Computed values

## Zn4MnSe5 [Cm]
r2SCAN and PBEsol+U results
elastic constant (C46): 7.5 GPa

## CaNiIrSi2 [I-4m2]
DFT (r2SCAN) results
elastic constant (C11): 218 GPa
elastic constant (C12): 65.8 GPa
elastic constant (C13): 92.9 GPa
elastic constant (C33): 207 GPa
elastic constant (C44): 87.9 GPa
elastic constant (C66): 68.4 GPa

## Mg5InSn6 [Immm, No. 71]
DFT (r2SCAN) results
elastic constant (C44): 14.9 GPa
elastic constant (C55): 11.2 GPa
elastic constant (C66): 7.3 GPa

## BaRu4B4 [P4_2/n, No. 86]
DFT (r2SCAN) results
elastic constant (C16): 13.7 GPa

## SrCaMnGaO5 [C2]
r2SCAN+U and HSE06 results
elastic constant (C11): 204 GPa
elastic constant (C12): 90.2 GPa
elastic constant (C13): 102 GPa
elastic constant (C22): 231 GPa
elastic constant (C23): 76.4 GPa
elastic constant (C33): 217 GPa

## BaPt2Zn3 [Cmcm, No. 63]
DFT (r2SCAN) results
elastic constant (C44): 50.6 GPa
elastic constant (C55): 28.2 GPa
elastic constant (C66): 17.0 GPa

## C8H10Cl2MnN4O2 [C2/c]
r2SCAN+rVV10 results
elastic constant (C46): -1.9 GPa

## BaCaMgBi2 [Cmc2_1, No. 36]
r2SCAN+rVV10 results
elastic constant (C44): 16.0 GPa
elastic constant (C55): 23.9 GPa
elastic constant (C66): 36.0 GPa